{"compound": "CsY(BH4)4", "space_group": "I4_1/a", "method": "r²SCAN", "remark": "has imaginary modes; without LO-TO splitting", "highest optical phonon frequency at Γ [cm⁻¹]": 2586}
{"compound": "Be3ZnS3Se", "space_group": "R3m", "method": "MN15", "calculated width of the largest electronic gap close to EF [eV]": 3.834, "calculated energy gap between occupied and unoccupied states [eV]": 3.834}
{"compound": "C10H9ClCuN2O5", "space_group": "C2/m", "method": "HSE", "calculated energy band gap [eV]": 3.44}
{"compound": "NbVO5", "space_group": "Pnma", "system": "neutral O monovacancy, 4a site (0, 0, 0), O-rich conditions", "method": "r²SCAN", "formation enthalpy [eV]": 3.67}
{"compound": "Sr3CaIrO6", "space_group": "R-3c", "method": "r2SCAN shifted to the HSE06 gap", "static refractive index n(0)": 2.33, "electronic contribution to the dielectric constant": 5.44, "index of refraction at 589 nm": 1.33, "birefringence Δn at long wavelengths": 0.280, "refractive-index anisotropy at 589 nm": 0.667, "direct absorption edge (α = 1 μm⁻¹) [eV]": 1.42}
{"compound": "EuCu5In", "space_group": "R-3m", "method": "r²SCAN", "logarithmic volume derivative of the magnetic moment": 0.02, "bulk modulus of elasticity [GPa]": 96.8}
{"compound": "Y2Rh3IrSi4", "space_group": "P-4m2", "method": "r²SCAN", "4d-projected electron count per Y site in the occupied bands": 2.1, "centre of gravity of the occupied Y 4d states with respect to the Fermi energy [eV]": -3.01, "4d-projected electron count per Rh site in the occupied bands": 8.4, "centre of gravity of the occupied Rh 4d states with respect to the Fermi energy [eV]": -3.51, "5d-projected electron count per Ir site in the occupied bands": 8.1, "centre of gravity of the occupied Ir 5d states with respect to the Fermi energy [eV]": -3.79}
{"compound": "ZnNiPdF6", "space_group": "P-31c", "method": "r2SCAN+U", "atomic volume [Å3/atom]": 12.1}
{"compound": "BaIr2Zn2", "space_group": "I4/mmm", "method": "r²SCAN", "interband contribution to ε2 at 3 eV": 19, "interband contribution to ε2 at 5 eV": 5.7}
{"compound": "Mg14ZrSn", "space_group": "P-6m2", "method": "r²SCAN", "unscreened Drude ħω_p [eV]": 3.91, "lowest unscreened intraband plasma energy over electric-field directions [eV]": 2.82, "lowest-energy plasmon [eV]": 11.69, "localized surface plasmon resonance quality factor −ε1/ε2 at 633 nm": 1.0, "solar absorptance of an opaque sample [%]": 23, "visible light transmittance of a 10 nm film [%]": 18}
{"compound": "Sr2AuSn", "space_group": "P4/mmm", "method": "r²SCAN", "5d-projected electron count per Au site in the occupied bands": 9.9, "centre of gravity of the occupied Au 5d states with respect to the Fermi energy [eV]": -4.06, "5s-projected electron count per Sn site in the occupied bands": 1.7, "centre of gravity of the occupied Sn 5s states with respect to the Fermi energy [eV]": -6.89, "5p-projected electron count per Sn site in the occupied bands": 3.8, "centre of gravity of the occupied Sn 5p states with respect to the Fermi energy [eV]": -1.31}
{"compound": "MgCd3Te4", "space_group": "P-43m", "system": "electrons", "method": "HSE06 with spin–orbit coupling", "thermopower S with 1e+18 carriers/cm³ at 300 K [μV/K]": -232, "thermopower S with 1e+19 carriers/cm³ at 300 K [μV/K]": -81, "thermopower S with 1e+20 carriers/cm³ at 300 K [μV/K]": -22}
{"compound": "La6RhAg2C", "space_group": "P2_1/c", "method": "r²SCAN", "average partial charge on lanthanum by Bader partitioning [e]": 1.20, "average partial charge on rhodium by Bader partitioning [e]": -1.74, "average partial charge on silver by Bader partitioning [e]": -1.71, "average partial charge on carbon by Bader partitioning [e]": -2.03}
{"compound": "ordered Hf0.75Zr0.25O2", "space_group": "P1", "system": "neutral O monovacancy, 1a site (0.81, 0.25, 0.7), O-rich conditions", "method": "r²SCAN", "formation enthalpy [eV]": 6.46}
{"compound": "KMnS2", "space_group": "C2/c", "method": "r²SCAN", "energy above the hull (EAH) [meV atom⁻¹]": 41, "cohesive energy of the solid [eV atom⁻¹]": 3.63, "crystallographic density Dx [g cm⁻³]": 2.44}
{"compound": "rubidium chlorate", "space_group": "R3m", "method": "r²SCAN", "Rb c-axis RMS displacement at 298 K [Å]": 0.176, "root mean square atomic displacement (Rb, ⊥ c, 298 K) [Å]": 0.147, "Cl c-axis RMS displacement at 298 K [Å]": 0.128, "root mean square atomic displacement (Cl, ⊥ c, 298 K) [Å]": 0.132, "O c-axis RMS displacement at 298 K [Å]": 0.187, "root mean square atomic displacement (O, ⊥ c, 298 K) [Å]": 0.163}
{"compound": "Cu3P2S8", "space_group": "P-3m1", "method": "HSE", "electronic contribution to the dielectric constant": 6.18, "index of refraction (n)": 2.49, "birefringence": 0.255, "sub-gap reflectivity R": 0.182, "electronic polarisability [Å³ per formula unit]": 41.1}
{"compound": "BaIr2F12", "space_group": "P-1", "method": "r2SCAN+rVV10", "shear modulus μ [GPa]": 16.1, "elastic modulus (E) [GPa]": 40.6, "Poisson ratio": 0.26, "crystallographic density Dx [g cm⁻³]": 6.11, "bulk modulus of elasticity [GPa]": 27.9, "universal anisotropy index A^U": 0.77}
{"compound": "monoclinic Ba2BiSbO6", "system": "n-type carriers", "method": "HSE06 with spin–orbit coupling", "(S²σ/τ)_max at T = 300 K subject to abs(S) ≥ 100 μV/K [×10¹⁰ W/(m K² s)]": 8.9}
{"compound": "Sr3Ga3Ge2NbO14", "space_group": "P321", "method": "r²SCAN", "4p-projected electron count per Ge site in the occupied bands": 1.0, "band center ε_4p − E_VBM of occupied Ge states [eV]": -3.42, "4d-projected electron count per Nb site in the occupied bands": 2.4, "band center ε_4d − E_VBM of occupied Nb states [eV]": -3.16, "2p-projected electron count per O site in the occupied bands": 5.0, "band center ε_2p − E_VBM of occupied O states [eV]": -1.77}
{"compound": "CaVSiO5", "space_group": "P2_1/c", "method": "r2SCAN+U", "maximum local moment m_max [μ_B]": 0.74, "net magnetization [T]": 0.00, "FM stabilisation energy against the most favourable competing order [meV per magnetic atom]": -1}
{"compound": "bilayer BiSbTe3", "method": "r2SCAN+rVV10", "normal stiffness per unit area [GPa/nm]": 34.0, "in-plane interlayer spring constant per unit area (k∥) [GPa/nm]": 17.2, "z_min(upper-layer nuclei) − z_max(lower-layer nuclei) [Å]": 2.991}
{"compound": "LiLu2NbO6", "space_group": "R3", "method": "BLYP", "atomic volume [Å3/atom]": 13.7}
{"compound": "TaCo3Al2", "space_group": "P4/mmm", "method": "HSE", "atomic volume [Å3/atom]": 12.0}
{"compound": "diamond cubic elemental silicon", "space_group": "Fd-3m", "system": "pair made of an In substitutional and a N substitutional", "method": "r²SCAN", "lowest energy found relative to the nearest-neighbour configuration for defects 3.85 Å apart in charge state 0 [eV]": 1.28, "lowest energy found relative to the nearest-neighbour configuration for defects 4.52 Å apart in charge state 0 [eV]": 1.57, "lowest energy found relative to the nearest-neighbour configuration for defects 5.45 Å apart in charge state 0 [eV]": 1.54}
{"compound": "BaTl2As2", "space_group": "R-3m", "method": "MACE-MPA-0 (machine-learned potential)", "incompressibility [GPa]": 28}
{"compound": "AsSF", "space_group": "P2_1", "method": "r2SCAN+D3(BJ)", "atomic volume [Å3/atom]": 19.4}
{"compound": "C18H18N4O10S2", "space_group": "P-1", "method": "r2SCAN+rVV10", "2p-projected electron count per N site in the occupied bands": 2.9, "band center ε_2p − E_VBM of occupied N states [eV]": -7.28, "3p-projected electron count per S site in the occupied bands": 1.4, "band center ε_3p − E_VBM of occupied S states [eV]": -6.01}
{"compound": "ScTiB4", "space_group": "P6/mmm", "method": "r²SCAN", "formation energy [eV atom⁻¹]": -1.01}
{"compound": "ZrSnS3", "space_group": "Pnma", "system": "Sn monovacancy", "method": "HSE", "transition level (0/2-) above Ev [eV]": 0.63, "transition level (0/2-) below Ec [eV]": 0.90}
{"compound": "Na2PbPa2O7", "space_group": "Imm2", "method": "r2SCAN shifted to the HSE06 gap with spin–orbit coupling", "static refractive index n(0)": 1.97, "electronic contribution to the dielectric constant": 3.90, "index of refraction at 589 nm": 2.02, "birefringence Δn at long wavelengths": 0.052, "refractive-index anisotropy at 589 nm": 0.052, "Abbe number": 29}
{"compound": "L12-ordered CoPt3", "system": "biaxially strained by +2% in the (110) plane", "method": "PBEsol+DMFT", "calculated energy band gap [eV]": 0.00}